Computed values

compound, theory, remark, refractive index at 1550 nm
amorphous Ge46Se27Te27, r²SCAN with HSE06's shift, a learned potential made the glass, 4.155
"melt-quenched amorphous Ge–Se–S (31 at.% Ge, 46 at.% Se and 23 at.% S)", r²SCAN with HSE06's shift, a learned potential made the glass, 2.289
melt-quenched amorphous Si–Se (33 at.% Si and 67 at.% Se), r²SCAN with HSE06's shift, a learned potential made the glass, 2.096
"melt-quenched amorphous Ge–Sb–Se (40 at.% Ge, 12 at.% Sb and 48 at.% Se)", r²SCAN with HSE06's shift, a learned potential made the glass, 3.666
melt-quenched amorphous Ge–S (46 at.% Ge and 54 at.% S), r²SCAN with HSE06's shift, a learned potential made the glass, 2.865
"melt-quenched amorphous Si–Sb–Se (22 at.% Si, 40 at.% Sb and 38 at.% Se)", r²SCAN with HSE06's shift, a learned potential made the glass, 3.837
melt-quenched amorphous Ga–Se (13 at.% Ga and 87 at.% Se), r²SCAN with HSE06's shift, a learned potential made the glass, 2.690
"melt-quenched amorphous Si–As–Te–Se (16 at.% Si, 5 at.% As, 56 at.% Te and 23 at.% Se)", r²SCAN with HSE06's shift, a learned potential made the glass, 3.651
amorphous As28Ge21S30Te21, r²SCAN with HSE06's shift, a learned potential made the glass, 3.108
melt-quenched amorphous Ag–Se (5 at.% Ag and 95 at.% Se), r²SCAN with HSE06's shift, a learned potential made the glass, 3.052
"melt-quenched amorphous Ga–Ge–Te–Se (11 at.% Ga, 31 at.% Ge, 10 at.% Te and 48 at.% Se)", r²SCAN with HSE06's shift, a learned potential made the glass, 2.993
"melt-quenched amorphous Ge–As–Te (15 at.% Ge, 40 at.% As and 45 at.% Te)", r²SCAN with HSE06's shift, a learned potential made the glass, 4.249
"melt-quenched amorphous In–Sb–Te–Se (18 at.% In, 5 at.% Sb, 46 at.% Te and 31 at.% Se)", r²SCAN with HSE06's shift, a learned potential made the glass, 4.172
"melt-quenched amorphous As–Se–S (5 at.% As, 19 at.% Se and 76 at.% S)", r²SCAN with HSE06's shift, a learned potential made the glass, 2.156
"melt-quenched amorphous Ge–Sb–S (48 at.% Ge, 22 at.% Sb and 30 at.% S)", r²SCAN with HSE06's shift, a learned potential made the glass, 4.165